Simulation summary

According to r²SCAN, LaPdAu<sub>4</sub> in No. 216 has an ε<sub>1</sub> at 633 nm of -4.6 and an imaginary dielectric function ε<sub>2</sub>(633 nm) of 16.